crystal & space group & theory & volume of the unit cell (hexagonal axes) [Å³] & number of atoms in the cell & volume per atom [Å³] \\
\hline
Li2NbBiO6 & R-3 & PBE & 347.4 & 30 & 11.58 \\